First-principles data

According to r2SCAN+rVV10, Br4Cl3Cs8H (R-3m) has a hole mass (in the ab plane) of 16 m_e and a hole mass (along c) of 15 m_e.